Within r2SCAN+rVV10 shifted to the HSE06 gap, WMoTe3Se (P3m1) is found to have a calculated optical absorption onset relative to E_g of 0.75 eV, a lowest photon energy with direct absorption coefficient α_dir ≥ 10 μm⁻¹ of 1.67 eV, a direct absorption coefficient at 589 nm of 30 per μm and a η_max of an ideal 0.5 μm thick solar cell (direct transitions only) of 11.4 %.
Bi1 Cd1 Cl6 Fr1 (P312) was studied in HSE06, where its calculated band gap equals 5.0 eV.